First-principles data

* GaSb (100)/cubic CdSe (100), coincidence cell 3: r²SCAN+rVV10 with dielectric-dependent hybrid r²SCAN band edges (remark: this method missed its lab check) conduction band offset Ec(film) − Ec(substrate) 0.17 eV
* Si (110)/GaP (110): r²SCAN+rVV10 with HSE06 band edges (remark: this method missed its lab check) conduction band offset Ec(film) − Ec(substrate) -0.74 eV [observed: the interface of Si with GaP: conduction band offset 0.33 eV (GaP's edge is the higher, (110) face, amorphous or crystalline Si on GaP(110), photoemission)]